According to r2SCAN+rVV10, BaCaSb (I4/mmm, no. 139) has a D_calc of 4.45 g/cm^3, an energy relative to the most stable decomposition products of -45 meV atom⁻¹, an E_coh of 3.57 eV/atom and an electronic density of states at the Fermi level N(EF) of 0.21 per eV per atom.
According to DFT-PBE, Cs3FeBr5 (I4/mcm, no. 140) has a formation enthalpy of -1.39 eV/atom.
According to r2SCAN+D3(BJ), Se3Cl2 (P2_1/c, no. 14) (uniaxially strained by +1.2% along [100]) (remark: doubtful) has a mh* (harmonic average over directions) of 1.611 m_0.
At the DFT-r2SCAN level, NaYSi2O6 (P2_1/c, no. 14) shows a mean atomic volume of 13.3 Å3/atom.
According to PBEsol+DMFT at 600 K with a fixed double counting, paramagnetic, Fe5Pd3B (P-62m) (double counting: fixed, kelvin: 600) has a band gap of the paramagnetic state from DMFT of 0.0 eV, a largest dynamically screened local magnetic moment along a single axis in the paramagnetic phase (DMFT) of 2.4 Bohr magnetons and a largest instantaneous local magnetic moment along one axis from DMFT of 2.67 Bohr magnetons.
According to optB86b-vdW, NbS2Cl2 (C2/m, no. 12) has a net magnetic moment μ of 0.00 μB/atom.
At the DFT-HSE06 level, KNaO (Cmcm, no. 63) shows a computed smallest direct gap of 2.87 eV.
At the DFT-r2SCAN level, PtCuAl (P4/nmm, no. 129) shows a net magnetic moment μ of 0.00 μB/atom.
According to DFT-PBEsol, BaMg2Sb2 (P-3m1, no. 164) has a minimum optical phonon frequency ω_min at the Γ point (imaginary modes negative) of 69.97 cm-1, a mean phonon thermal conductivity κph at a temperature of 300 K of 6.333 W/(m·K), a κ_lat ⊥ c at room temperature of 6.512 W/(m·K), a κL along the c axis at room temperature of 5.976 W/(m·K) and a Tr(κL)/3 at room temperature with zero isotopic mass variance of 6.453 W/(m·K).
At the DFT-PBEsol level, wurtzite Si0.5Ge0.5 shows a mh* (harmonic average over directions) of 0.171 m_0, a polycrystalline shear modulus in the Voigt-Reuss-Hill approximation of 57.15 GPa, a Hill-averaged Young's modulus of 138.9 GPa, a C11 of 167.2 GPa and a C12 of 45.03 GPa.
According to r2SCAN+rVV10, BaSrI3 (Cmc2_1, no. 36) has an energy relative to the most stable decomposition products of 33 meV atom⁻¹.
According to DFT-PBE, RbZr2N3 (I4/mmm) has a formation enthalpy of -1.25 eV/atom.
At the PBEsol on HSE06 bands + SOC level, PbTiO3 (P4mm) (at 8 GPa) shows a 300 K hole mobility μp, avg. over crystal directions of 132.6 cm²/(V s), a hole mobility in the ab plane at room temperature of 161.1 cm²/(V s) and a hole mobility along the c axis at room temperature of 75.54 cm²/(V s).
At the r2SCAN+rVV10 level, KSbS2 (P2_1/c, no. 14) shows a D_calc of 3.14 g/cm^3 and an E_coh of 3.31 eV/atom. In experiments on KSbS2 (C2/c), the density is 3.19 g/cm³ (direct density measurement).
According to DFT-PBE, HgSe (mercury selenide) (P3_221, no. 154) has a D_calc of 7.74 g/cm^3, an energy relative to the most stable decomposition products of 25 meV atom⁻¹ and an E_coh of 1.59 eV/atom. When HgSe (F-43m) is measured, the density is 8.25 g/cm³ (300 K) and the cohesive energy is 1.82 eV per atom (298 K).
According to PET-MAD-S 1.6 (machine-learned potential), HfZrNb2N4 (P-6m2, no. 187) has a polycrystalline shear modulus in the Voigt-Reuss-Hill approximation of 178.2 GPa, a Hill-averaged Young's modulus of 428.4 GPa, a C11 of 484.2 GPa, a C12 of 139.5 GPa, a C13 of 89.22 GPa and a C33 of 550.5 GPa.